First-principles data

[PBEsol] tetragonal SiGa in I4̄m2: formation energy = 0.21 eV/atom
[HSE06] cubic intermetallic FeRhCoGa in F4̄3m (remark: doubtful: it includes the strain energy of another functional's geometry): formation energy = -0.63 eV/atom